## CaTaO₂N in I4/mcm, No. 140
r²SCAN shifted to the HSE06 gap results
n(0): 2.49
electronic part of the relative permittivity (ε_el): 6.21
refractive index at a wavelength of 589 nm: 2.70
long-wavelength birefringence: 0.597
double refraction for 589 nm light: 0.808
E_onset (direct absorption, α = 1/μm): 2.47 eV

## RaMg(CO₃)₂ in R3̄m, No. 166
r²SCAN shifted to the HSE06 gap results
n(0): 1.65
electronic part of the relative permittivity (ε_el): 2.73
refractive index at a wavelength of 589 nm: 1.67
long-wavelength birefringence: 0.155
double refraction for 589 nm light: 0.163
constringence: 72

## Cs3TaSe4 in Pnma
r²SCAN+rVV10 shifted to the HSE06 gap results
n(0): 2.08
electronic part of the relative permittivity (ε_el): 4.35
refractive index at a wavelength of 589 nm: 2.21
long-wavelength birefringence: 0.014
double refraction for 589 nm light: 0.018
constringence: 11

## Na₂IrH₂F₈ in C2/m, No. 12
r²SCAN shifted to the HSE06 gap results
n(0): 1.51
electronic part of the relative permittivity (ε_el): 2.29
refractive index at a wavelength of 589 nm: 1.53
long-wavelength birefringence: 0.022
double refraction for 589 nm light: 0.029
E_onset (direct absorption, α = 1/μm): 2.46 eV

## K₃PuO₄(OH)₂·2H₂O in P2₁/c, No. 14
r²SCAN shifted to the HSE06 gap results
n(0): 1.77
electronic part of the relative permittivity (ε_el): 3.12
refractive index at a wavelength of 589 nm: 1.82
long-wavelength birefringence: 0.179
double refraction for 589 nm light: 0.209
constringence: 19

## BaMgGe in P6₃/mmc, No. 194
r²SCAN shifted to the HSE06 gap results
n(0): 4.28
electronic part of the relative permittivity (ε_el): 18.3
refractive index at a wavelength of 589 nm: 3.22
long-wavelength birefringence: 0.050
double refraction for 589 nm light: 0.309
E_onset (direct absorption, α = 1/μm): 0.45 eV

## K₂CaZn₂O₄ in C2/m, No. 12
r²SCAN shifted to the HSE06 gap results
n(0): 1.77
electronic part of the relative permittivity (ε_el): 3.15
refractive index at a wavelength of 589 nm: 1.81
long-wavelength birefringence: 0.057
double refraction for 589 nm light: 0.063
constringence: 25

## RbIBr₄ in C2/c, No. 15
r²SCAN+rVV10 shifted to the HSE06 gap results
n(0): 2.29
electronic part of the relative permittivity (ε_el): 5.26
refractive index at a wavelength of 589 nm: 2.55
long-wavelength birefringence: 0.444
double refraction for 589 nm light: 0.582
constringence: 5.8

## SrFe(PO4)F2 in P21/c
r²SCAN+U shifted to the HSE06 gap results
n(0): 1.72
electronic part of the relative permittivity (ε_el): 2.96
refractive index at a wavelength of 589 nm: 1.75
long-wavelength birefringence: 0.094
double refraction for 589 nm light: 0.116
constringence: 27

## WMo₂Se₆ in P6̄m2, No. 187
r²SCAN+rVV10 shifted to the HSE06 gap results
n(0): 3.49
electronic part of the relative permittivity (ε_el): 12.1
refractive index at a wavelength of 589 nm: 4.21
long-wavelength birefringence: 0.751
double refraction for 589 nm light: 1.383
E_onset (direct absorption, α = 1/μm): 1.87 eV

## Ag₉Si₂O₈(NO₃) in P1, No. 1
r²SCAN shifted to the HSE06 gap results
n(0): 2.13
electronic part of the relative permittivity (ε_el): 4.53
refractive index at a wavelength of 589 nm: 2.30
long-wavelength birefringence: 0.108
double refraction for 589 nm light: 0.119
E_onset (direct absorption, α = 1/μm): 2.12 eV

## CsRbPaBr₆ in P3̄1c, No. 163
r²SCAN+rVV10 shifted to the HSE06 gap results
n(0): 1.66
electronic part of the relative permittivity (ε_el): 2.75
refractive index at a wavelength of 589 nm: 1.68
long-wavelength birefringence: 0.015
double refraction for 589 nm light: 0.016
constringence: 39

## Mg₂Cd₂O₃(OH)₂ in P3̄m1, No. 164
r²SCAN+rVV10 shifted to the HSE06 gap results
n(0): 1.90
electronic part of the relative permittivity (ε_el): 3.60
refractive index at a wavelength of 589 nm: 1.95
long-wavelength birefringence: 0.027
double refraction for 589 nm light: 0.016
constringence: 20

## AcMgGeCl in R3̄m, No. 166
r²SCAN+rVV10 shifted to the HSE06 gap results
n(0): 3.11
electronic part of the relative permittivity (ε_el): 9.66
refractive index at a wavelength of 589 nm: 4.42
long-wavelength birefringence: 0.190
double refraction for 589 nm light: 0.054
E_onset (direct absorption, α = 1/μm): 1.66 eV

## C₅H₆BrClN₄ in C2/c, No. 15
r²SCAN+rVV10 shifted to the HSE06 gap results
n(0): 1.84
electronic part of the relative permittivity (ε_el): 3.39
refractive index at a wavelength of 589 nm: 1.89
long-wavelength birefringence: 0.250
double refraction for 589 nm light: 0.269
constringence: 22

## BaRuTaO6 in P312
r²SCAN shifted to the HSE06 gap results
n(0): 2.12
electronic part of the relative permittivity (ε_el): 4.49
refractive index at a wavelength of 589 nm: 2.22
long-wavelength birefringence: 0.172
double refraction for 589 nm light: 0.231
constringence: 12

## K5CuP2 in R-3m
r²SCAN+rVV10 shifted to the HSE06 gap results
n(0): 2.35
electronic part of the relative permittivity (ε_el): 5.52
refractive index at a wavelength of 589 nm: 2.74
long-wavelength birefringence: 0.358
double refraction for 589 nm light: 0.665
E_onset (direct absorption, α = 1/μm): 2.42 eV

## V2SiTe4 in P21/c
r²SCAN+rVV10 shifted to the HSE06 gap results
n(0): 3.91
electronic part of the relative permittivity (ε_el): 15.3
refractive index at a wavelength of 589 nm: 4.30
long-wavelength birefringence: 0.932
double refraction for 589 nm light: 0.723
E_onset (direct absorption, α = 1/μm): 1.38 eV

## PbAuAsO₄ in P2/c, No. 13
r²SCAN shifted to the HSE06 gap results
n(0): 2.07
electronic part of the relative permittivity (ε_el): 4.29
refractive index at a wavelength of 589 nm: 2.15
long-wavelength birefringence: 0.249
double refraction for 589 nm light: 0.323
E_onset (direct absorption, α = 1/μm): 3.20 eV

## RbVOBr₄ in C2, No. 5
r²SCAN+rVV10 shifted to the HSE06 gap results
n(0): 2.15
electronic part of the relative permittivity (ε_el): 4.63
refractive index at a wavelength of 589 nm: 2.77
long-wavelength birefringence: 0.388
double refraction for 589 nm light: 1.410
E_onset (direct absorption, α = 1/μm): 1.97 eV

## LaH₂I in R3̄m, No. 166
r²SCAN+rVV10 shifted to the HSE06 gap results
n(0): 2.30
electronic part of the relative permittivity (ε_el): 5.27
refractive index at a wavelength of 589 nm: 2.42
long-wavelength birefringence: 0.027
double refraction for 589 nm light: 0.040
constringence: 13

## K5H4Br in R-3m
r²SCAN+rVV10 shifted to the HSE06 gap results
n(0): 1.60
electronic part of the relative permittivity (ε_el): 2.56
refractive index at a wavelength of 589 nm: 1.64
long-wavelength birefringence: 0.009
double refraction for 589 nm light: 0.010
constringence: 21

## BiTeBr in P6₃mc, No. 186
r²SCAN+rVV10 shifted to the HSE06 gap results
n(0): 3.11
electronic part of the relative permittivity (ε_el): 9.68
refractive index at a wavelength of 589 nm: 3.75
long-wavelength birefringence: 0.254
double refraction for 589 nm light: 0.501
E_onset (direct absorption, α = 1/μm): 1.94 eV

## LiSb3O4Br2 in Amm2
r²SCAN shifted to the HSE06 gap results
n(0): 2.35
electronic part of the relative permittivity (ε_el): 5.54
refractive index at a wavelength of 589 nm: 2.48
long-wavelength birefringence: 0.147
double refraction for 589 nm light: 0.171
E_onset (direct absorption, α = 1/μm): 3.57 eV

## NaSrCrH₆ in F4̄3m, No. 216
r²SCAN shifted to the HSE06 gap results
n(0): 1.79
electronic part of the relative permittivity (ε_el): 3.20
refractive index at a wavelength of 589 nm: 1.83
constringence: 31
E_onset (direct absorption, α = 1/μm): 5.24 eV
calculated absorption onset relative to the band gap: 0.42 eV

## Sr₄CaH₁₀ in R3̄m, No. 166
r²SCAN shifted to the HSE06 gap results
n(0): 1.80
electronic part of the relative permittivity (ε_el): 3.22
refractive index at a wavelength of 589 nm: 1.85
long-wavelength birefringence: 0.001
double refraction for 589 nm light: 0.002
E_onset (direct absorption, α = 1/μm): 4.06 eV

## WCl6 in R-3
r²SCAN+rVV10 shifted to the HSE06 gap results
n(0): 2.37
electronic part of the relative permittivity (ε_el): 5.60
refractive index at a wavelength of 589 nm: 2.73
long-wavelength birefringence: 0.036
double refraction for 589 nm light: 0.071
E_onset (direct absorption, α = 1/μm): 2.59 eV

## Si₂(CN₂)N₂ in Aea2, No. 41
r²SCAN shifted to the HSE06 gap results
n(0): 1.83
electronic part of the relative permittivity (ε_el): 3.33
refractive index at a wavelength of 589 nm: 1.86
long-wavelength birefringence: 0.442
double refraction for 589 nm light: 0.484
constringence: 35

## C₁₆H₁₇IN₂O₃ in P1̄, No. 2
r²SCAN+rVV10 shifted to the HSE06 gap results
n(0): 1.78
electronic part of the relative permittivity (ε_el): 3.18
refractive index at a wavelength of 589 nm: 1.83
long-wavelength birefringence: 0.418
double refraction for 589 nm light: 0.479
constringence: 20

## SrCrOsO₆ in P312, No. 149
r²SCAN shifted to the HSE06 gap results
n(0): 3.04
electronic part of the relative permittivity (ε_el): 9.26
long-wavelength birefringence: 1.120
double refraction for 589 nm light: 2.288
E_onset (direct absorption, α = 1/μm): 1.29 eV
calculated absorption onset relative to the band gap: 0.25 eV

## CaZr₂F₁₀ in C2/c, No. 15
r²SCAN shifted to the HSE06 gap results
n(0): 1.50
electronic part of the relative permittivity (ε_el): 2.25
refractive index at a wavelength of 589 nm: 1.51
long-wavelength birefringence: 0.020
double refraction for 589 nm light: 0.021
constringence: 79

## Li2BiS3 in P-1
r²SCAN shifted to the HSE06 gap results
n(0): 2.60
electronic part of the relative permittivity (ε_el): 6.75
refractive index at a wavelength of 589 nm: 2.96
long-wavelength birefringence: 0.350
double refraction for 589 nm light: 0.450
E_onset (direct absorption, α = 1/μm): 2.19 eV